Q: What does r2SCAN+U give for FePb2AgSr2O6 (space group Pnc2)?
A: The volume of the unit cell is 385.9 Å³, the number of formula units Z is 2 and the volume per atom is 16.08 Å³.

Task: estimate the r2SCAN result for HgZn3Se2Te2 (space group R3m).
Answer: volume of the conventional unit cell (hexagonal axes) 653.8 Å³, number of atoms in the cell 24 and volume per atom 27.24 Å³

Q: What does PET-OMAD-S (machine-learned potential) give for GaBAl6N8 (space group Pm)?
A: The unit-cell volume (Z = 1) is 160.0 Å³.

Task: estimate the MEAM (force field) result for Al4Co15 (space group P4/mmm).
Answer: conventional cell volume (19 atoms) 228.0 Å³ and volume per atom 12.00 Å³

Task: estimate the PBEsol result for IrLaSr (space group P3m1).
Answer: unit cell volume (Z = 1) 103.0 Å³

Task: estimate the rev-vdW-DF2 result for ZnBi2Te4 (space group R-3m).
Answer: unit-cell volume (hexagonal axes, 21 atoms) 660.8 Å³

Q: What does PBE0 give for Bi2GaScS6 (space group Pm)?
A: The unit cell volume (Z = 1) is 252.5 Å³.

Task: estimate the PBEsol result for W2NaO4 (space group Fd-3m).
Answer: cell volume V 661.7 Å³ and number of formula units Z 8

Q: What does PBEsol give for Hf4PtMg (space group C2/m)?
A: The volume of the conventional unit cell (12 atoms) is 238.1 Å³ and the volume per atom is 19.84 Å³.

Q: What does vdW-DF give for SnCdMg2O4 (space group Pmm2)?
A: The unit cell volume (Z = 1) is 149.2 Å³ and the volume per atom is 18.65 Å³.

Q: What does PBEsol give for Ni2ScP2 (space group P-3m1)?
A: The unit cell volume (5 atoms) is 70.19 Å³.

Task: estimate the r2SCAN result for CuLa2Ca (space group P4mm).
Answer: unit cell volume (Z = 1) 124.1 Å³